When MnFe14Zn in No. 65 is calculated with r2SCAN, the quadrupole coupling size (Zn) is 1.36 MHz and the highest NQR line (Zn) is 0.405 MHz.
When CaCuBi2 in No. 129 is calculated with r2SCAN+rVV10, the quadrupole coupling size (Cu) is 1.61 MHz and the highest NQR line (Cu) is 0.805 MHz.
When Er2Ti2O5S2 in I4/mmm is calculated with r2SCAN, the quadrupole coupling size (S) is 1.06 MHz and the highest NQR line (S) is 0.530 MHz.
When Sr3ZnRhO6 in No. 167 is calculated with r2SCAN, the quadrupole coupling size (O) is 3.95 MHz and the highest NQR line (O) is 1.13 MHz.
We ran r2SCAN+rVV10 on SrNiBi2 in C2/m and found that its quadrupole coupling size (Ni) is 7.82 MHz and its highest NQR line (Ni) is 3.92 MHz.
When U(BH4)3 in No. 226 is calculated with r2SCAN, the quadrupole coupling size (H) is 0.116 MHz and the highest NQR line (H) is 0.094 MHz.
We ran r2SCAN on CaZnSi2 in No. 63 and found that its quadrupole coupling size (Zn) is 6.73 MHz and its highest NQR line (Zn) is 1.97 MHz.
When Ca2ScAu4Ga3 in No. 115 is calculated with r2SCAN, the quadrupole coupling size (Sc) is 10.1 MHz and the highest NQR line (Sc) is 2.16 MHz.
We ran r2SCAN+U on SrMgCo(PO4)2 in P-1 and found that its quadrupole coupling size (Mg) is 9.59 MHz, its highest NQR line (Mg) is 2.79 MHz, its field gradient Vzz (Co) is 8.70 ×10²¹ V/m², its field gradient's asymmetry (Co) is 0.99, its quadrupole coupling size (Co) is 88.4 MHz and its highest NQR line (Co) is 16.9 MHz.
When KCoVCl6 in C2 is calculated with r2SCAN+U+rVV10, the quadrupole coupling size (Co) is 83.0 MHz, the highest NQR line (Co) is 17.6 MHz, the field gradient Vzz (V) is 6.68 ×10²¹ V/m², the field gradient's asymmetry (V) is 0.89, the quadrupole coupling size (V) is 8.40 MHz and the highest NQR line (V) is 1.65 MHz.
When KIF4 in No. 140 is calculated with r2SCAN, the quadrupole coupling size (I) is 3813 MHz, the highest NQR line (I) is 1144 MHz, the field gradient Vzz (F) is 14.9 ×10²¹ V/m² and the field gradient's asymmetry (F) is 0.20.
When BaScF5 in No. 15 is calculated with r2SCAN, the quadrupole coupling size (Sc) is 20.8 MHz and the highest NQR line (Sc) is 4.06 MHz.
We ran r2SCAN+rVV10 on CsRbB2Br8 in No. 147 and found that its quadrupole coupling size (Rb) is 3.66 MHz, its highest NQR line (Rb) is 1.83 MHz, its field gradient Vzz (B) is -0.118 ×10²¹ V/m², its field gradient's asymmetry (B) is 0.00, its quadrupole coupling size (B) is 0.116 MHz and its highest NQR line (B) is 0.058 MHz.
When C15H12BF4N3O in No. 2 is calculated with r2SCAN+rVV10, the quadrupole coupling size (O) is 7.97 MHz and the highest NQR line (O) is 2.23 MHz.
We ran r2SCAN on Sc2AuGa2 in No. 127 and found that its quadrupole coupling size (Ga) is 27.3 MHz and its highest NQR line (Ga) is 13.7 MHz.
We ran r2SCAN+rVV10 on Cs2TcI2Br4 in No. 139 and found that its quadrupole coupling size (Tc) is 3.17 MHz, its highest NQR line (Tc) is 0.528 MHz, its field gradient Vzz (I) is 49.6 ×10²¹ V/m², its field gradient's asymmetry (I) is 0.00, its quadrupole coupling size (I) is 825 MHz and its highest NQR line (I) is 247 MHz.
When SrNiCuSi in No. 187 is calculated with r2SCAN, the quadrupole coupling size (Cu) is 40.8 MHz, the highest NQR line (Cu) is 20.4 MHz, the field gradient Vzz (Si) is 4.62 ×10²¹ V/m² and the field gradient's asymmetry (Si) is 0.00.
We ran r2SCAN on LaScHfIr2 in I-4m2 and found that its quadrupole coupling size (Sc) is 13.3 MHz, its highest NQR line (Sc) is 2.85 MHz, its field gradient Vzz (Hf) is 10.8 ×10²¹ V/m², its field gradient's asymmetry (Hf) is 0.00, its quadrupole coupling size (Hf) is 883 MHz and its highest NQR line (Hf) is 189 MHz.
When Ba2Ag3InAl4 in No. 115 is calculated with r2SCAN, the quadrupole coupling size (In) is 144 MHz and the highest NQR line (In) is 24.0 MHz.
When Cu(SCN)2 in P-1 is calculated with r2SCAN+rVV10, the quadrupole coupling size (S) is 33.1 MHz and the highest NQR line (S) is 17.3 MHz.
We ran r2SCAN+rVV10 on C16H20MnN10O4S2 in No. 2 and found that its quadrupole coupling size (S) is 35.6 MHz and its highest NQR line (S) is 17.8 MHz.
We ran r2SCAN on Ni2Pd8Cu in No. 12 and found that its quadrupole coupling size (Cu) is 0.692 MHz and its highest NQR line (Cu) is 0.371 MHz.
When CaRuN3 in No. 10 is calculated with r2SCAN, the quadrupole coupling size (Ru) is 106 MHz and the highest NQR line (Ru) is 31.3 MHz.
When BaSrBi4 in Pm is calculated with r2SCAN+rVV10, the quadrupole coupling size (Sr) is 11.3 MHz and the highest NQR line (Sr) is 1.87 MHz.